crystal, space group, method, result
orthorhombic Au6La5Ca, Immm, GGA-PBEsol, unit cell volume 608.0 Å³; number of atoms in the cell 24; volume per atom 25.33 Å³
NbW2Mo, F-43m, r²SCAN, unit cell volume 259.9 Å³; number of formula units Z 4; volume per atom 16.24 Å³